Simulation summary

Calculations on Hg2Cd3Se5 (space group R3m) with PET-MAD-S 1.6 (machine-learned potential) yield a unit cell volume (hexagonal axes) of 876.9 Å³ and a number of formula units Z of 3.
With HSE12+SOC, we obtain for Zn5S2Se2Te (space group R3m) a volume of the unit cell (hexagonal axes) of 685.7 Å³ and a number of formula units Z of 3.
Calculations on Ru6PtNi2 (space group P-3m1) with LDA yield a unit cell volume (Z = 1) of 115.1 Å³ and a volume per atom of 12.79 Å³.
With PET-OMat-S (machine-learned potential), we obtain for YPt2Si2 (space group I4/mmm) a conventional cell volume (Z = 2) of 172.8 Å³ and a volume per atom of 17.28 Å³.
Calculations on VNi4Si10 (space group R-3m) with PBEsol yield a cell volume (hexagonal axes) of 599.1 Å³, a number of formula units Z of 3 and a volume per atom of 13.31 Å³.
With r2SCAN, we obtain for Co5Ni4Cu3 (space group Cm) a unit cell volume (24 atoms) of 260.6 Å³.
Calculations on Hf2IrCu (space group Fm-3m) with r2SCAN yield a volume of the unit cell (Z = 4) of 274.2 Å³.
With AM05, we obtain for Ca2ZrSnO6 (space group P4/mmm) a unit cell volume (10 atoms) of 135.4 Å³.
With PBEsol, we obtain for Co3PdNi4 (space group Cm) a cell volume V (Z = 2) of 176.4 Å³.
With r2SCAN, we obtain for In3PAs2 (space group P-3m1) a conventional cell volume (Z = 1) of 133.3 Å³ and a volume per atom of 22.21 Å³.
Calculations on YIn2AlN4 (space group Cmmm) with HSE06 yield a unit-cell volume of 190.2 Å³, a number of atoms in the cell of 16 and a volume per atom of 11.89 Å³.
Calculations on SiC (space group P-4m2) with r2SCAN yield a conventional cell volume of 84.50 Å³ and a number of atoms in the cell of 8.
Calculations on MgGaAl (space group Imma) with HSE06 yield a volume of the unit cell of 223.3 Å³, a number of atoms in the cell of 12 and a volume per atom of 18.61 Å³.
Calculations on K2Au4S3 (space group I-42m) with r2SCAN yield a unit cell volume of 484.7 Å³ and a number of formula units Z of 2.
With PBE, we obtain for In2AlGaN4 (space group Pm) a cell volume V (8 atoms) of 107.5 Å³ and a volume per atom of 13.43 Å³.
With r2SCAN, we obtain for CaO2 (space group C2/c) a cell volume (12 atoms) of 151.8 Å³.
With r2SCAN, we obtain for Ca2CoSn8 (space group P4/mmm) a unit cell volume of 269.6 Å³ and a number of formula units Z of 1.
Calculations on Zr3ZnC (space group Cmcm) with r2SCAN yield a volume of the conventional unit cell of 355.0 Å³ and a number of formula units Z of 4.
With PBEsol, we obtain for AlN (space group F-43m) a unit-cell volume (Z = 4) of 83.82 Å³ and a volume per atom of 10.48 Å³.
Calculations on ZrS3 (space group P21/m) with HSE06+D3 yield a cell volume of 158.2 Å³ and a number of formula units Z of 2.
Calculations on Ba6Y2Co4O15 (space group C2) with PBE+U yield a volume of the unit cell (54 atoms) of 888.8 Å³.
With PBE+U, we obtain for TiSiO4 (space group Cc) a cell volume (48 atoms) of 939.3 Å³.
With PBE, we obtain for NaLaSn2O6 (space group I-42m) a unit cell volume of 266.4 Å³ and a number of formula units Z of 2.
Calculations on KBaBiWO6 (space group R3) with r2SCAN yield a cell volume (hexagonal axes, Z = 3) of 458.7 Å³.
With SevenNet-l3i5 (machine-learned potential), we obtain for Ni2CuAl (space group I-4m2) a cell volume of 92.33 Å³ and a number of formula units Z of 2.
Calculations on Mo2WMn6Si3 (space group C2/m) with HSE06 yield a unit cell volume (Z = 2) of 281.8 Å³ and a volume per atom of 11.74 Å³.
Calculations on SiO2 (space group Pna21) with PBEsol yield a cell volume V of 182.6 Å³ and a number of atoms in the cell of 12.
Calculations on CrCo4 (space group I4/m) with MEAM (force field) yield a unit cell volume (10 atoms) of 111.2 Å³ and a volume per atom of 11.12 Å³.
Calculations on AlB2-type YSi2 with HSE06 yield a unit cell volume of 56.64 Å³ and a number of atoms in the cell of 3.
Calculations on NiAl4 (space group R-3m) with EAM (force field) (remark: doubtful: it relaxed to a cell whose proportions differ from the given one's by over 8%) yield a volume of the conventional unit cell (hexagonal axes) of 234.3 Å³, a number of atoms in the cell of 15 and a volume per atom of 15.62 Å³.
Calculations on MgHg2S3 (space group Cmc21) with HSE06 yield a unit cell volume of 595.1 Å³, a number of atoms in the cell of 24 and a volume per atom of 24.80 Å³.
Calculations on SrAlTaO5 (space group C2/c) with r2SCAN yield a unit cell volume of 425.0 Å³ and a number of formula units Z of 4.